Simulation summary

beta-Mo2ZrO8 by HSE06 => calculated least direct gap 4.45 eV, calculated band gap with spin-orbit coupling 4.35 eV
monoclinic Li4Mn3CrP4O16 in Pm, No. 6 by HSE06 => calculated least direct gap 3.73 eV
triclinic C12H26Cl2N2O2 in P-1, No. 2 by HSE06 => calculated least direct gap 7.09 eV, calculated band gap with spin-orbit coupling 7.08 eV
monoclinic TmDyK2S4 in P2/m, No. 10 by HSE06 (remark: 4f levels left out) => calculated least direct gap 3.23 eV